Q: What does DFT-r2SCAN give for monoclinic COS2Y4 (P2/m)?
A: The CIELAB lightness L* is 50, the redness (a*) is 5, the color parameter b* is -7 and the C*ab is 8.

Task: estimate the r2SCAN+rVV10 result for Y6Rh2AuTe3 (C2/m).
Answer: CIELAB lightness L* 63, redness (a*) -4, color parameter b* -6 and C*ab 7

Task: estimate the DFT-r2SCAN result for orthorhombic Mg5Pd (Cmmm).
Answer: CIELAB lightness L* 91, redness (a*) -1, color parameter b* 0.00 and C*ab 1

Task: estimate the DFT-r2SCAN result for orthorhombic Ca4Cu3In (Pmm2).
Answer: CIELAB lightness L* 86, redness (a*) -2, color parameter b* 10 and C*ab 11